vertical TiNBr/BiOI heterostructure of monolayers by r2SCAN+rVV10 with HSE06 band edges -> conduction band discontinuity ΔEc (positive if higher in TiNBr) -0.584 eV